{"formula": "ScTlK2Br6", "sg": "R3", "xc": "r2SCAN+rVV10", "calculated energy band gap [eV]": 3.17}